Computed values

Crystal & Symmetry & Functional & Result \\
\hline
Ba2Mg4Zn3In & P-4m2 & r²SCAN & 5p-projected electron count per In site in the occupied bands 3.6; E_F-referenced center of mass of the occupied In 5p partial DOS -1.58 eV \\
Cu1 Mg4 Pd1 & #97 & r²SCAN & 4d-projected electron count per Pd site in the occupied bands 9.7; E_F-referenced center of mass of the occupied Pd 4d partial DOS -3.49 eV; 3d-projected electron count per Cu site in the occupied bands 9.9; E_F-referenced center of mass of the occupied Cu 3d partial DOS -3.21 eV \\